DFT results

[r2SCAN+rVV10] C6H8N2 (space group P2_1/c, no. 14): C46 = 2.3 GPa
[r²SCAN] Hf4GeSb7 (space group Pm, no. 6): C11 = 158 GPa, C12 = 73.1 GPa, C13 = 57.7 GPa, C22 = 156 GPa, C23 = 52.8 GPa, C33 = 184 GPa
[r2SCAN+rVV10] C12H10N2S2 (space group P2_1, no. 4): C11 = 15.2 GPa, C12 = 13.5 GPa, C13 = 5.5 GPa, C22 = 26.7 GPa, C23 = 3.8 GPa, C33 = 18.0 GPa
[r²SCAN] Hf3Mo2Zn (space group Cmmm): C44 = 61.7 GPa, C55 = 58.3 GPa, C66 = 56.0 GPa
[r2SCAN+rVV10] C12H12FNO3 (space group P-1): C24 = 0.9 GPa, C25 = 2.0 GPa, C26 = 0.3 GPa, C34 = 10.8 GPa, C35 = 4.3 GPa, C36 = 3.0 GPa
[r2SCAN+rVV10] K3TaSe4 (space group Pnma, no. 62): C44 = 7.3 GPa, C55 = 8.3 GPa, C66 = 8.9 GPa
[r²SCAN] Cu2ZnSiTe2Se2 (space group Fmm2): C44 = 38.5 GPa, C55 = 39.9 GPa, C66 = 18.6 GPa
[r²SCAN] Fe11Ge5 (space group P4/mmm, no. 123): C11 = 287 GPa, C12 = 50.6 GPa, C13 = 125 GPa, C33 = 193 GPa, C44 = 61.9 GPa, C66 = 6.9 GPa
[r2SCAN+U] NiIrO4 (space group P2/c, no. 13): C44 = 99.4 GPa, C55 = 102 GPa, C66 = 113 GPa, C15 = 19.4 GPa, C25 = 9.6 GPa, C35 = 8.2 GPa
[r²SCAN] IrAl2 (space group Cmcm, no. 63): C44 = 73.1 GPa, C55 = 99.1 GPa, C66 = 107 GPa
[r²SCAN] ZrN (space group P6_3/mmc, no. 194): C11 = 503 GPa, C12 = 148 GPa, C13 = 121 GPa, C33 = 548 GPa, C44 = 116 GPa
[r²SCAN] Sr6Sc2Al4O15 (space group C2, no. 5): C44 = 75.5 GPa, C55 = 79.9 GPa, C66 = 61.4 GPa, C15 = -3.3 GPa, C25 = 3.2 GPa, C35 = -2.1 GPa
[r²SCAN] Cr2VS4 (space group C2/m): C46 = 8.3 GPa
[r²SCAN] Sc6NbIn5 (space group Cmmm, no. 65): C44 = 65.1 GPa, C55 = 65.7 GPa, C66 = 14.6 GPa
[r²SCAN] Rh6Zn5Ge (space group Cmmm, no. 65): C11 = 333 GPa, C12 = 116 GPa, C13 = 155 GPa, C22 = 331 GPa, C23 = 155 GPa, C33 = 291 GPa
[r2SCAN+U] NiGeIrO6 (space group P-31c, no. 163): C11 = 351 GPa, C12 = 146 GPa, C13 = 90.6 GPa, C33 = 186 GPa, C44 = 73.5 GPa, C15 = -11.3 GPa